DFT results

crystal; space group; method; rigidity modulus [GPa]; elastic modulus (E) [GPa]
gallium tantalate; Pnc2; r2SCAN; 85; 226